{"compound": "Ru4PrP12", "space_group": "Im-3", "method": "vdW-DF2", "E_f [eV/atom]": -0.49}
{"compound": "SnZn2Ti", "space_group": "P4/mmm", "method": "PBEsol", "E_f [eV/atom]": -0.25}
{"compound": "Al4Ga5Ag2", "space_group": "C2/m", "method": "r²SCAN", "E_f [eV/atom]": 0.12}
{"compound": "CuNi3La2P4", "space_group": "P-4m2", "method": "r²SCAN", "E_f [eV/atom]": -1.02}
{"compound": "URb2As2Se6", "space_group": "C2/m", "method": "r2SCAN+rVV10", "E_f [eV/atom]": -0.83}
{"compound": "Al2Zn3Sc3", "space_group": "Cmcm", "method": "r²SCAN", "E_f [eV/atom]": -0.41}
{"compound": "In4ZnSc5", "space_group": "P4/mmm", "method": "r²SCAN", "E_f [eV/atom]": -0.52}
{"compound": "WTiN3", "space_group": "R-3", "system": "no spin", "method": "r²SCAN", "E_f [eV/atom]": -0.92}